First-principles data

1. Ba2MnTcO6 [P63/mmc]: r2SCAN+U magnetic moment 0.00 μB per formula unit